Simulation summary

crystal, symmetry, method, result
TaCr2, Fd-3m, r2SCAN, superconducting gap Δ 1.2 meV; spread in the pairing gap Δ 26 %; superconducting London penetration depth 62 nm; ξ 30 nm; phonon-enhanced Sommerfeld coefficient 11 mJ/(K² mol of formula units); spin-summed Fermi-level DOS 0.91 per eV per atom
Hf1 Ta2, P6_3/mmc, r2SCAN, superconducting gap Δ 1.4 meV; spread in the pairing gap Δ 47 %; superconducting London penetration depth 89 nm; ξ 16 nm; phonon-enhanced Sommerfeld coefficient 25 mJ/(K² mol of formula units); spin-summed Fermi-level DOS 1.68 per eV per atom
Al3 Ge2 Pt1 Sc3, P-62m, PBEsol with spin–orbit coupling, superconducting gap Δ 0.18 meV; spread in the pairing gap Δ 88 %; superconducting London penetration depth 79 nm; ξ 270 nm; phonon-enhanced Sommerfeld coefficient 16 mJ/(K² mol of formula units); spin-summed Fermi-level DOS 0.50 per eV per atom
Si1 Ta2 V3, P6_3/mmc, r2SCAN, superconducting gap Δ 1.5 meV; spread in the pairing gap Δ 36 %; superconducting London penetration depth 78 nm; ξ 21 nm; phonon-enhanced Sommerfeld coefficient 22 mJ/(K² mol of formula units); spin-summed Fermi-level DOS 0.86 per eV per atom
Ti1 W3, Immm, r2SCAN, superconducting gap Δ 0.026 meV; superconducting London penetration depth 40 nm; ξ 3000 nm; phonon-enhanced Sommerfeld coefficient 9.8 mJ/(K² mol of formula units); spin-summed Fermi-level DOS 0.76 per eV per atom; plasma frequency ωp 5.8 eV
YNi2Si2, I4/mmm, r2SCAN, superconducting gap Δ 0.039 meV; superconducting London penetration depth 46 nm; ξ 1800 nm; phonon-enhanced Sommerfeld coefficient 11 mJ/(K² mol of formula units); spin-summed Fermi-level DOS 0.65 per eV per atom; plasma frequency ωp 5.1 eV
Nb3SiC, Cmcm, r2SCAN, superconducting gap Δ 0.18 meV; spread in the pairing gap Δ 47 %; superconducting London penetration depth 65 nm; ξ 330 nm; phonon-enhanced Sommerfeld coefficient 7.5 mJ/(K² mol of formula units); spin-summed Fermi-level DOS 0.44 per eV per atom
Sr2Pd2Al, Fdd2, r2SCAN, superconducting gap Δ 0.052 meV; superconducting London penetration depth 96 nm; ξ 840 nm; phonon-enhanced Sommerfeld coefficient 11 mJ/(K² mol of formula units); spin-summed Fermi-level DOS 0.63 per eV per atom; plasma frequency ωp 2.4 eV
B2 AuZn, -, r2SCAN, superconducting gap Δ 0.22 meV; spread in the pairing gap Δ 69 %; superconducting London penetration depth 27 nm; ξ 870 nm; phonon-enhanced Sommerfeld coefficient 1.9 mJ/(K² mol of formula units); spin-summed Fermi-level DOS 0.23 per eV per atom
Ba1 Pd1 Pt1 Sb2, I4/mmm, r2SCAN, superconducting gap Δ 0.053 meV; superconducting London penetration depth 63 nm; ξ 1700 nm; phonon-enhanced Sommerfeld coefficient 6.0 mJ/(K² mol of formula units); spin-summed Fermi-level DOS 0.36 per eV per atom; plasma frequency ωp 3.7 eV
rhombohedral B13C2, -, r2SCAN, superconducting gap Δ 4.2 meV; spread in the pairing gap Δ 17 %; superconducting London penetration depth 81 nm; ξ 11 nm; phonon-enhanced Sommerfeld coefficient 13 mJ/(K² mol of formula units); spin-summed Fermi-level DOS 0.20 per eV per atom
Pd2 Si2 Zr1, I4/mmm, r2SCAN, superconducting gap Δ 0.21 meV; spread in the pairing gap Δ 60 %; superconducting London penetration depth 44 nm; ξ 410 nm; phonon-enhanced Sommerfeld coefficient 8.2 mJ/(K² mol of formula units); spin-summed Fermi-level DOS 0.46 per eV per atom
In2 La3 Mg1, P-3m1, r2SCAN, superconducting gap Δ 0.047 meV; superconducting London penetration depth 110 nm; ξ 810 nm; phonon-enhanced Sommerfeld coefficient 16 mJ/(K² mol of formula units); spin-summed Fermi-level DOS 0.76 per eV per atom; plasma frequency ωp 2.1 eV
Hf3 Si2, P4/mbm, r2SCAN, superconducting gap Δ 0.051 meV; superconducting London penetration depth 66 nm; ξ 1100 nm; phonon-enhanced Sommerfeld coefficient 11 mJ/(K² mol of formula units); spin-summed Fermi-level DOS 0.66 per eV per atom; plasma frequency ωp 3.6 eV
Nb2CP MAX phase, -, r2SCAN, superconducting gap Δ 0.21 meV; spread in the pairing gap Δ 48 %; superconducting London penetration depth 46 nm; ξ 440 nm; phonon-enhanced Sommerfeld coefficient 4.6 mJ/(K² mol of formula units); spin-summed Fermi-level DOS 0.33 per eV per atom
Ba1 P4 Pd2, I4/mmm, r2SCAN, superconducting gap Δ 0.026 meV; superconducting London penetration depth 79 nm; ξ 3000 nm; phonon-enhanced Sommerfeld coefficient 5.5 mJ/(K² mol of formula units); spin-summed Fermi-level DOS 0.24 per eV per atom; plasma frequency ωp 3.0 eV